Crystal & Space group & System & Theory & Result \\
\hline
wurtzite aluminum nitride & - & Mg(Al)–Be(Al) & DFT-r2SCAN & lowest energy found relative to the nearest pair (charge -2, 4.37 Å apart) -0.19 eV \\
TiRhAs & #216 & - & PET-OMat-S (machine-learned potential) & lowest optical phonon at the zone centre (negative if imaginary) 210.7 cm⁻¹; mean lattice thermal conductivity at 300 K 27.30 W/(m K); mean lattice thermal conductivity at 300 K with a single isotope of each element 27.59 W/(m K) \\
RhPoCl & #12 & - & r²SCAN+rVV10 & energy above hull 0.0 meV/atom; cohesive energy 3.78 eV/atom; density 7.95 g/cm³; formation energy with spin-orbit coupling -0.529 eV/atom \\
Au8In2Bi & #2 & - & DFT-r2SCAN & interband ε2 (0.5 eV) 100; interband ε2 (0.75 eV) 67; interband ε2 (1 eV) 60; interband ε2 (1.25 eV) 48; interband ε2 (1.5 eV) 35; interband ε2 (2 eV) 18 \\
Ba2Ag & #62 & - & r²SCAN+rVV10 & hydrostatic bulk modulus 12.5 GPa \\
Sc6BTe5 & C2/m & - & DFT-r2SCAN & shear modulus 37.5 GPa; Young's modulus 93.2 GPa; Poisson ratio 0.24; density 5.27 g/cm³; hydrostatic bulk modulus 60.0 GPa; universal anisotropy index 0.05 \\
V2IrPd3 & #25 & - & DFT-r2SCAN & elastic constant (C44) 120 GPa; elastic constant (C55) 45.5 GPa; elastic constant (C66) 127 GPa \\
C4H8Br2N4Zn & #14 & - & r²SCAN+rVV10 & theoretical least direct gap 4.77 eV \\
(110) Ca2AuSb surface & #225 & - & DFT-r2SCAN & surface energy 0.6 J/m² \\
Ba2FeSbS5 & #62 & - & r²SCAN+rVV10 & sizes of spin moments (with spin-orbit coupling, Fe) 3.46 μB \\
CdI2-type hafnium disulfide & - & +0.5% biaxial strain parallel to (0001) & r²SCAN+D3(BJ) & lowest optical phonon at the zone centre (negative if imaginary) 158.1 cm⁻¹ \\
ordered Hf0.125Zr0.875 & #71 & - & DFT-r2SCAN & shear modulus 47 GPa; Young's modulus 121 GPa \\